Calculated properties

formula  space group  functional  result
Li₂UBr₆  C2/m  r2SCAN+U  absolute value of the spin moment μS at the U site (SOC included) 1.85 μ_B; net spin moment with SOC 1.90 μB per formula unit
UCo₆Ge₆  P6/mmm  r²SCAN  absolute value of the spin moment μS at the U site (SOC included) 1.73 μ_B; net spin moment with SOC 3.08 μB per formula unit
CaCoIrP₂  I4̄m2  r²SCAN  absolute value of the spin moment μS at the Co site (SOC included) 1.13 μ_B
V4WRh5  Pmmm  r²SCAN  absolute value of the spin moment μS at the V site (SOC included) 0.57 μ_B
WFeB2  Amm2  r²SCAN  absolute value of the spin moment μS at the Fe site (SOC included) 2.17 μ_B; net spin moment with SOC 2.23 μB per formula unit
Bi₆NpO₁₂  R3̄  r2SCAN+U  absolute value of the spin moment μS at the Np site (SOC included) 0.99 μ_B; net spin moment with SOC 0.95 μB per formula unit
CuTcI6  C2/m  r2SCAN+rVV10  absolute value of the spin moment μS at the Cu site (SOC included) 0.31 μ_B; absolute value of the spin moment μS at the Tc site (SOC included) 2.15 μ_B
La2IrO6  P21/c  r²SCAN  absolute value of the spin moment μS at the Ir site (SOC included) 1.05 μ_B; absolute value of the spin moment μS at the O site (SOC included) 0.17 μ_B
CePuBr₆  C2/m  r2SCAN+rVV10  absolute value of the spin moment μS at the Ce site (SOC included) 1.01 μ_B; absolute value of the spin moment μS at the Pu site (SOC included) 4.63 μ_B; net spin moment with SOC 5.85 μB per formula unit
V₂RhIr  P4/mmm  r²SCAN  absolute value of the spin moment μS at the V site (SOC included) 0.55 μ_B